DFT results

With rigid-ion Morse (force field), we obtain for trigonal Zn3MgO4 in P3m1 a unit-cell volume of 93.88 Å³, a number of atoms in the cell of 8 and a volume per atom of 11.73 Å³. With r²SCAN, we obtain for orthorhombic Mg7Ba6H26 in Immm a unit cell volume (Z = 2) of 1025 Å³ and a volume per atom of 13.14 Å³. Calculations on monoclinic Al4Au2Ca3 in C2/m with r²SCAN yield a volume of the conventional unit cell of 413.8 Å³ and a number of atoms in the cell of 18. With r²SCAN, we obtain for orthorhombic Zn3Cd2Mg3S8 in Cmm2 a unit-cell volume of 705.7 Å³ and a number of formula units Z of 2. With MEAM (force field), we obtain for hexagonal iron palladium in P63/mmc a unit cell volume of 54.59 Å³ and a number of formula units Z of 2. Calculations on tetragonal cesium hydride in I41md with r²SCAN yield a unit cell volume (8 atoms) of 249.6 Å³. Calculations on cubic AlV2O4 in Fd-3m with PBE yield a volume of the unit cell (56 atoms) of 552.9 Å³. Calculations on orthorhombic Nb4Ta5 in Fmmm with r²SCAN yield a cell volume (Z = 4) of 648.7 Å³. With PBEsol, we obtain for HfV2SiC4 in P3m1 a unit cell volume (Z = 1) of 94.31 Å³. With PBEsol, we obtain for tetragonal La3Ge2N3O4 in I-4m2 a cell volume V of 300.5 Å³ and a number of formula units Z of 2. With r2SCAN+U, we obtain for rhombohedral Mo31PO48 in R3 a unit cell volume (hexagonal axes) of 2882 Å³, a number of formula units Z of 3 and a volume per atom of 12.01 Å³. With r²SCAN, we obtain for Zr3Tc2Ga in P-3m1 a unit cell volume of 108.1 Å³ and a number of formula units Z of 1. Calculations on tetragonal Zn5Ru in I4/m with PBEsol yield a conventional cell volume of 1035 Å³, a number of formula units Z of 12 and a volume per atom of 14.38 Å³. With r²SCAN, we obtain for Li3PO4 in I-42m a cell volume of 151.8 Å³ and a number of atoms in the cell of 16. Calculations on tetragonal Pt9FeW2 in P4/mmm with HSE06 yield a unit cell volume of 180.7 Å³ and a number of atoms in the cell of 12. Calculations on B1 hafnium carbide with HSE06 yield a volume of the unit cell of 100.0 Å³ and a number of atoms in the cell of 8. Calculations on orthorhombic In2BSbAs2 in Imm2 with r²SCAN yield a unit-cell volume (12 atoms) of 299.6 Å³ and a volume per atom of 24.97 Å³. Calculations on orthorhombic PbAg2GeSe4 in Ama2 with r²SCAN yield a cell volume (32 atoms) of 823.2 Å³. With r²SCAN, we obtain for trigonal Zn2CaO3 in P3m1 a cell volume of 81.82 Å³ and a number of formula units Z of 1. With PBEsol, we obtain for cubic titanium nitride in F-43m a cell volume V of 94.39 Å³ and a number of atoms in the cell of 8. Calculations on tetragonal strontium hydroxyfluoride in P4/nmm with r2SCAN+rVV10 yield a conventional cell volume of 92.08 Å³ and a number of formula units Z of 2. With r2SCAN+U, we obtain for cubic zinc chromite in Fd-3m a volume of the unit cell (Z = 8) of 577.9 Å³. With HSE06, we obtain for rhombohedral CuK4Cl5 in R3m a unit-cell volume (hexagonal axes, 30 atoms) of 1138 Å³. Calculations on monoclinic TiSe2O6 in P21/c with SevenNet-0 (machine-learned potential) yield a cell volume (Z = 2) of 273.6 Å³. Calculations on HoPt2 in Fd-3m with HSE06 yield a conventional cell volume (Z = 8) of 439.9 Å³. With r²SCAN, we obtain for orthorhombic IrTi3O in Cmcm a conventional cell volume of 268.4 Å³, a number of formula units Z of 4 and a volume per atom of 13.42 Å³. With PBEsol, we obtain for orthorhombic MoW3Ta in Fmm2 a cell volume V (20 atoms) of 318.9 Å³. With PBEsol, we obtain for tetragonal La2Y2Sb3Bi in I4/mmm a cell volume (Z = 2) of 505.8 Å³ and a volume per atom of 31.61 Å³. Calculations on monoclinic Ga2InSbAs2 in Cm with r²SCAN yield a unit cell volume of 318.6 Å³, a number of formula units Z of 2 and a volume per atom of 26.55 Å³. Calculations on orthorhombic VTaNb2O8 in Cmm2 with PET-OMat-S (machine-learned potential) (remark: not the ground state) yield a unit cell volume of 290.7 Å³ and a number of atoms in the cell of 24. With HSE06+D3, we obtain for orthorhombic silicon disulfide a conventional cell volume of 312.8 Å³ and a number of formula units Z of 4. Calculations on SbS in P63/mmc with LDA yield a conventional cell volume (4 atoms) of 84.96 Å³.